Simulation summary

ilmenite-type zinc metagermanate was studied in r²SCAN, where its volume of the unit cell (hexagonal axes, Z = 6) equals 295.9 Å³.

Na2Mg5Ga3 (I4/mmm) was studied in r²SCAN, where its volume of the unit cell (Z = 2) equals 453.4 Å³.

ScGaO (P-1) was studied in r²SCAN, where its volume of the unit cell equals 1028 Å³ and its number of formula units Z equals 24.

KGaPH (P3m1) was studied in GGA-PBEsol, where its volume of the unit cell equals 78.19 Å³, its number of formula units Z equals 1 and its volume per atom equals 19.55 Å³.

TbPdGe (Imm2) was studied in r²SCAN, where its volume of the unit cell equals 702.4 Å³ and its number of formula units Z equals 12.

SrCo2N2 (I4/mcm) was studied in GGA-PBEsol, where its volume of the unit cell (20 atoms) equals 294.4 Å³.

Ca6IrO (P-31m) was studied in LDA, where its volume of the unit cell (8 atoms) equals 229.8 Å³ and its volume per atom equals 28.73 Å³.

Within r²SCAN, Sr2ScPt4Ga3 (P-4m2) is found to have a volume of the unit cell of 202.9 Å³, a number of formula units Z of 1 and a volume per atom of 20.29 Å³.

Within r2SCAN+rVV10, CaCuCl3 (C2/c) is found to have a volume of the unit cell (40 atoms) of 950.8 Å³.

InGaAl2Sb4 (P-42m) was studied in r²SCAN, where its volume of the unit cell equals 245.7 Å³ and its number of atoms in the cell equals 8.

Within PBEsol+D3(BJ), SrZnSi (P-6m2) is found to have a volume of the unit cell of 67.21 Å³, a number of formula units Z of 1 and a volume per atom of 22.40 Å³.

BaCaPt2O6 (Amm2) was studied in GGA-PBEsol, where its volume of the unit cell equals 248.1 Å³ and its number of formula units Z equals 2.

Within MACE-MPA-0+D3(BJ) (machine-learned potential), GaAl2BP4 (Pm) is found to have a volume of the unit cell (Z = 1) of 143.2 Å³.

ZrBe (Cmcm) was studied in r²SCAN, where its volume of the unit cell (8 atoms) equals 129.8 Å³.

MnNiSi4 (P4/mmm) was studied in GGA-PBEsol, where its volume of the unit cell equals 76.33 Å³ and its number of formula units Z equals 1.

Within GGA-PBEsol, ZrTiMn2Co2 (Pc) is found to have a volume of the unit cell of 153.2 Å³ and a number of formula units Z of 2.